orthorhombic Cs₂Cu₂ZrTe₄ in C222, no. 21
functional: AM05
remark: doubtful: it includes the strain energy of another functional's geometry
ΔHf: -0.6 eV per atom